Computed values

LaYRhZn intermetallic in #216 | r2SCAN | 5d-projected local density of states at the Fermi level per eV per lanthanum atom 0.68 | 4f-projected local density of states at the Fermi level per eV per lanthanum atom 0.087 | 4d-projected local density of states at the Fermi level per eV per yttrium atom 0.52 | 4d-projected local density of states at the Fermi level per eV per rhodium atom 0.38 | 3d-projected local density of states at the Fermi level per eV per zinc atom 0.011
Ca3Hf3Sb2P4 in #2 | PET-MAD-S 1.6 (machine-learned potential) | formation enthalpy -1.23 eV atom⁻¹